Calculated properties

dolomite-type B2MgO6Sn, interstitial O | r²SCAN with HSE06 band edges (remark: further charges may be stable) | (2+/+) defect level above the top of the valence band: 0.14 eV | (2+/+) defect level below the bottom of the conduction band: 5.70 eV | (+/0) defect level above the top of the valence band: 1.02 eV | donor ionization energy (+/0): 4.82 eV | (0/2−) defect level above the top of the valence band: 3.63 eV | (0/2−) defect level below the bottom of the conduction band: 2.21 eV
CeGaZn [P63/mmc, no. 194] | r²SCAN | C11: 154 GPa | C12: 29.4 GPa | C13: 38.7 GPa | C33: 71.8 GPa | C44: 56.9 GPa